First-principles data

Calculations on OsGa (space group Pm-3m) with r²SCAN yield a conventional cell volume of 27.50 Å³ and a number of atoms in the cell of 2.
Calculations on AlMo2N5 (space group P-1) with r²SCAN yield a unit cell volume of 1110 Å³ and a number of atoms in the cell of 80.
Calculations on B4N3P (space group Pm) with GGA-PBEsol yield a volume of the unit cell (8 atoms) of 58.07 Å³ and a volume per atom of 7.259 Å³.
With DFT-LDA, we obtain for HfWSi4 (space group F222) a volume of the unit cell of 343.9 Å³ and a number of atoms in the cell of 24.
With SevenNet-l3i5 (machine-learned potential), we obtain for Nb2V3Pt (space group Cmmm) a unit cell volume of 186.3 Å³ and a number of atoms in the cell of 12.
Calculations on InGa2AlP4 (space group Pm) with PET-OMAD-S (machine-learned potential) yield a volume of the conventional unit cell of 171.8 Å³, a number of atoms in the cell of 8 and a volume per atom of 21.48 Å³.
With r²SCAN, we obtain for Ba9Sc2Si6O24 (space group R-3) a unit-cell volume (hexagonal axes) of 1859 Å³ and a number of formula units Z of 3.
Calculations on Sc6Al2O (space group Fm-3m) with r²SCAN yield a cell volume (Z = 4) of 691.2 Å³.
Calculations on CsBrF6 (space group R-3) with r²SCAN yield a unit cell volume (hexagonal axes, Z = 3) of 430.8 Å³.
With r²SCAN, we obtain for SrSi6 (space group P4/mmm) a unit cell volume (7 atoms) of 136.5 Å³ and a volume per atom of 19.50 Å³.
With r²SCAN, we obtain for Ra5HO4 (space group C2/m) a conventional cell volume of 473.4 Å³ and a number of formula units Z of 2.
With HSE, we obtain for La2SbS5 (space group Pbam) a unit cell volume (Z = 2) of 362.9 Å³ and a volume per atom of 22.68 Å³.
Calculations on Hf2WAg (space group P4/mmm) with r2SCAN-L yield a unit cell volume (Z = 1) of 76.96 Å³ and a volume per atom of 19.24 Å³.
With HSE12s, we obtain for In2Ga2PSb3 (space group P3m1) a unit cell volume of 236.8 Å³, a number of atoms in the cell of 8 and a volume per atom of 29.60 Å³.
With GGA-PBEsol, we obtain for Mg6GaAl (space group P4/mmm) a cell volume of 162.7 Å³, a number of formula units Z of 1 and a volume per atom of 20.34 Å³.
Calculations on TaRh3 (space group P63/mmc) with GGA-PBEsol yield a volume of the unit cell (8 atoms) of 113.8 Å³ and a volume per atom of 14.22 Å³.
With TM, we obtain for CuGa2PSeS (space group C2221) a unit cell volume of 478.8 Å³, a number of atoms in the cell of 24 and a volume per atom of 19.95 Å³.
With GGA-PBEsol, we obtain for In4AlP2N3 (space group Imm2) a volume of the unit cell (20 atoms) of 356.4 Å³.
Calculations on WMo2Pt (space group Amm2) with r²SCAN yield a cell volume (16 atoms) of 247.9 Å³ and a volume per atom of 15.50 Å³.
Calculations on MnFeIn2O6 (space group Pnma) with r2SCAN+U yield a cell volume (Z = 4) of 469.2 Å³.
Calculations on Y3Co7Pt2 (space group R-3m) with SevenNet-0 (machine-learned potential) yield a cell volume (hexagonal axes, 36 atoms) of 543.5 Å³.
Calculations on Al2PoTe2 (space group Imm2) with optB88-vdW yield a unit cell volume of 341.1 Å³ and a number of formula units Z of 2.
With r²SCAN, we obtain for fluorite-type RaF2 a cell volume of 261.0 Å³, a number of formula units Z of 4 and a volume per atom of 21.75 Å³.
Calculations on AlGaPAs (space group Cm) with r²SCAN yield a unit cell volume of 345.1 Å³ and a number of formula units Z of 4.